[RPBE] Th4GeAs3 (space group Pm-3m), (100) surface: adsorption energy of intact N2 (RPBE) = -0.16 eV
[r²SCAN] tetragonal Sc2Pt9Bi (space group #123): DOS at the Fermi level (SOC included) = 0.47 per eV per atom
[GGA-PBEsol] tetragonal MoRu2Ni (space group #123): minimum optical phonon frequency ω_min at the Γ point (imaginary modes negative) = 122.0 cm-1
[r²SCAN] SnTaF7 (space group P21/m): principal component of the electric field gradient at the tin site = -10.5 ×10²¹ V/m², asymmetry parameter η of the Sn EFG tensor = 0.42, principal component of the electric field gradient at the tantalum site = 17.9 ×10²¹ V/m², asymmetry parameter η of the Ta EFG tensor = 0.77, size of the Ta NMR quadrupolar coupling C_Q = 1369 MHz, highest Ta NQR frequency = 275 MHz
[HSE06 + spin-orbit coupling] Hf2FePdSb2 (space group I-42d), electrons: peak thermoelectric power factor per relaxation time at room temperature for a thermopower magnitude of 100 μV/K or more = 6.6 ×10¹⁰ W/(m K² s)
[r²SCAN] orthorhombic MnFeGa2 (space group #47): V/N = 13.5 A^3/atom
[HSE06 + spin-orbit coupling] trigonal CaAl2Si2 (space group #164): ratio of a-axis electrical conductivity to relaxation time at room temperature without doping = 19 ×10¹⁸ per Ω m s, ratio of a-axis electrical conductivity to relaxation time at 600 K without doping = 26 ×10¹⁸ per Ω m s, ratio of a-axis electrical conductivity to relaxation time at 900 K without doping = 35 ×10¹⁸ per Ω m s, intrinsic σ/τ along c at room temperature = 6.0 ×10¹⁸ per Ω m s, intrinsic σ/τ along c at 600 K = 9.3 ×10¹⁸ per Ω m s, intrinsic σ/τ along c at 900 K = 14 ×10¹⁸ per Ω m s
[r²SCAN] monoclinic SrAg3Ga9 (space group #12): reflectivity at 450 nm = 75 %, reflectivity at 550 nm = 76 %, reflectivity at 633 nm = 77 %, reflectivity at 650 nm = 77 %